Computed values

Within r2SCAN, Na2Li2Cd2Se3S [C2, No. 5] is found to have an average volume per atom of 23.6 Å³ per atom.